First-principles data

| Crystal | Space group | Theory | Shear modulus μ [GPa] | Modulus of elasticity [GPa] | Poisson ratio | Theoretical density [g/cm^3] | Bulk modulus −V(∂P/∂V) [GPa] | Universal elastic anisotropy (A_U) |
|---|---|---|---|---|---|---|---|---|
| calcium nickel silicide CaNi3Si2 | P6/mmm | r2SCAN meta-GGA | 77.3 | 196 | 0.27 | 5.46 | 137 | 0.29 |
| scandium zirconium nitride ScZr3N4 | Pm-3m | r2SCAN meta-GGA | 170 | 418 | 0.23 | 6.55 | 254 | 0.12 |